First-principles data

| crystal | symmetry | case | theory | remark | result |
|---|---|---|---|---|---|
| Fe₅CoRh₂ | #123 | - | DFT-r2SCAN | - | density of states within about 0.4 eV of the Fermi energy 0.422 states/eV per atom; DOS spin polarization near EF -43.45 %; largest atomic spin magnetic moment 3.122 μB |
| Sc₂HfB₆ | #191 | Cᵢ×, 27-atom supercell | DFT-PBEsol | - | density of states within about 0.4 eV of the Fermi energy 0.209 states/eV per atom |
| Co2PdPtNi5 | P-1 | P-1 order with 100% unlike pairs | DFT-PBEsol | doubtful: it relaxed to a cell whose proportions differ from the given one's by over 8% | density of states within about 0.4 eV of the Fermi energy 1.294 states/eV per atom; DOS spin polarization near EF -63.43 %; largest atomic spin magnetic moment 1.855 μB; total energy with respect to the Cm-ordered phase -0.442 meV/atom |
| TiPt2CuAl2 | P2/m | neutral Ti-on-Pt antisite (13-fold site), 36-atom cell | DFT-HSE06 | - | density of states within about 0.4 eV of the Fermi energy 0.344 states/eV per atom |
| Hf₂Ta₂C₃N | #47 | V_Ta×, 32-atom supercell | DFT-HSE06 | - | density of states within about 0.4 eV of the Fermi energy 0.175 states/eV per atom |
| MnFe₁₄Si | #65 | ε_[100] = +2.25%, uniaxial | DFT-PBEsol | - | density of states within about 0.4 eV of the Fermi energy 1.024 states/eV per atom; DOS spin polarization near EF 26.49 %; largest atomic spin magnetic moment 2.268 μB; strain-induced change in total energy 2.759 meV/atom; σ (uniaxial, tension positive) 3.521 GPa |
| Cu₂ZnGeS₂Te₂ | #42 | Bi_Ge, on 1 of 4 sublattice sites | BEEF-vdW | - | density of states within about 0.4 eV of the Fermi energy 0.262 states/eV per atom |
| titanium(II) oxide | #189 | Li_Ti (3-fold site), on 1 of 18 sublattice sites | DFT-HSE06 | - | density of states within about 0.4 eV of the Fermi energy 0.168 states/eV per atom |
| Sr5Pb3F | Fmmm | N substituting for F, 1 in 4 | DFT-HSE06 | - | density of states within about 0.4 eV of the Fermi energy 0.521 states/eV per atom |
| γ-pentaniobium trisilicide | - | W_Si, on 1 of 12 sublattice sites | DFT-PBEsol | doubtful: the cell may not be fully relaxed | density of states within about 0.4 eV of the Fermi energy 0.725 states/eV per atom |
| Ti₂Ru₈Zn₃InGa₂ | #139 | - | r²SCAN+rVV10 | - | density of states within about 0.4 eV of the Fermi energy 0.969 states/eV per atom |
| ZrCo3Si2 | C2/m | neutral H interstitial, 36-atom cell | TASK | - | density of states within about 0.4 eV of the Fermi energy 0.577 states/eV per atom |
| WIr2Ga | P4/mmm | - | MS-B86bl | - | density of states within about 0.4 eV of the Fermi energy 0.365 states/eV per atom |
| Y₆GeTe₃Se₂ | #12 | - | WC | - | density of states within about 0.4 eV of the Fermi energy 0.418 states/eV per atom |
| Pt2CuGa | I4/mmm | - | DFT-r2SCAN | - | density of states within about 0.4 eV of the Fermi energy 0.251 states/eV per atom |
| TiIn3 | I4/mmm | neutral C interstitial, 36-atom cell | DFT-PBEsol | - | density of states within about 0.4 eV of the Fermi energy 0.472 states/eV per atom |
| TiMo3Se8 | Pmm2 | - | GFN1-xTB (tight binding) | doubtful: it relaxed to a cell whose proportions differ from the given one's by over 8% | density of states within about 0.4 eV of the Fermi energy 0.493 states/eV per atom |
| La₃RhZn₂ | #123 | - | DFT-HSE06 | - | density of states within about 0.4 eV of the Fermi energy 0.709 states/eV per atom; highest phonon frequency at q = 0 for the cell used in the calculation 131.2 1/cm |
| Ni2InBi | P-6m2 | Sb substituting for Bi (site 1 of 2), 1 in 9 | DFT-HSE06 | - | density of states within about 0.4 eV of the Fermi energy 0.395 states/eV per atom |
| dinickel silicide | #62 | (100) in-plane biaxial strain of -1.5% | DFT-PBEsol | - | density of states within about 0.4 eV of the Fermi energy 0.391 states/eV per atom; mean biaxial stress (tension positive) -5.005 GPa |
| MoWB4 | R-3m | R-3m order with 0% unlike pairs | DFT-PBEsol | - | density of states within about 0.4 eV of the Fermi energy 0.284 states/eV per atom; configurational energy relative to the ordered R3̄m structure containing 14% unlike pairs 1.035 meV/atom |
| W₆SnPb | #200 | (1,1) superlattice | optPBE-vdW | - | density of states within about 0.4 eV of the Fermi energy 0.576 states/eV per atom; modulus of rigidity (Hill average) 88.40 GPa; polycrystalline Young's modulus (Hill) 235.0 GPa; highest phonon frequency at q = 0 for the cell used in the calculation 199.9 1/cm; VRH Poisson's ratio 0.329; longitudinal wave velocity of the polycrystalline aggregate 4.520 km/s |
| Ti2IrCo2PtAl2 | P-4m2 | Fe substituting for Co (site 2 of 2), 25% Fe | DFT-r2SCAN | - | density of states within about 0.4 eV of the Fermi energy 0.321 states/eV per atom; DOS spin polarization near EF 82.97 %; net spin magnetisation per cell 5 μB; largest atomic spin magnetic moment 1.472 μB |
| Ag₆InGa₈ | #148 | - | r²SCAN+D3(BJ) | doubtful | density of states within about 0.4 eV of the Fermi energy 0.257 states/eV per atom |